DFT results

## In3NAsSb in #8
HSEsol results
density of states within about 0.4 eV of the Fermi energy: 0.147 states/eV per atom

## SrRh6Sn3As in #187, +6.75% shear strain between [11-20] and [1-100]
PBEsol results
density of states within about 0.4 eV of the Fermi energy: 0.451 states/eV per atom
strain energy per atom: 15.45 meV per atom
σ_shear: 4.171 GPa

## Ca4Ir in #141, (001) facet, 6.1 Å film
r²SCAN+SOC results
density of states within about 0.4 eV of the Fermi energy: 0.654 states/eV per atom

## CaZnIn2N2 in #74
AM05 results
remark: doubtful
density of states within about 0.4 eV of the Fermi energy: 0.131 states/eV per atom

## Ti3SnN in #63
OFR2 results
density of states within about 0.4 eV of the Fermi energy: 0.625 states/eV per atom

## VS (vanadium monosulfide) in #186, spins 90° spiral
WC results
density of states within about 0.4 eV of the Fermi energy: 0.795 states/eV per atom
largest local spin magnetic moment μ_spin: 1.849 Bohr magnetons
energy with respect to the calculation started from parallel spins: -7.281 meV per V atom

## Zr12In3Ga in #123, neutral Zr on the In site (site 1 of 2), 32-atom cell
HISS results
density of states within about 0.4 eV of the Fermi energy: 0.748 states/eV per atom

## LaScGa2 in #123
OFR2 results
density of states within about 0.4 eV of the Fermi energy: 0.628 states/eV per atom

## CdHgSe2 in #123
PBEsol results
density of states within about 0.4 eV of the Fermi energy: 0.397 states/eV per atom

## TaW2N3 in P31m
r2SCAN results
density of states within about 0.4 eV of the Fermi energy: 0.507 states/eV per atom

## TiNb3Co7Al in #160
r2SCAN results
density of states within about 0.4 eV of the Fermi energy: 1.180 states/eV per atom
degree of spin polarisation around EF: -4.61 %
largest local spin magnetic moment μ_spin: 1.602 Bohr magnetons

## LaCdInGaAl4 in #99
LDA results
density of states within about 0.4 eV of the Fermi energy: 0.386 states/eV per atom

## Y2CuLiC in #123
rSCAN results
density of states within about 0.4 eV of the Fermi energy: 0.744 states/eV per atom

## MgIrZn2 in I4/mmm, Pt substituting for Ir, 1 in 9
r²SCAN+rVV10+SOC results
density of states within about 0.4 eV of the Fermi energy: 0.332 states/eV per atom

## WMo3Fe8 in #156, neutral Fe vacancy (site 1 of 4), 36-atom cell
r²SCAN+rVV10 results
density of states within about 0.4 eV of the Fermi energy: 0.790 states/eV per atom
degree of spin polarisation around EF: -2.25 %
total spin magnetic moment of the cell: 60.44 Bohr magnetons
largest local spin magnetic moment μ_spin: 2.865 Bohr magnetons

## WMo2TiSe8 in P3m1, +1.2% uniaxial strain along [11-20]
LDA results
density of states within about 0.4 eV of the Fermi energy: 0.167 states/eV per atom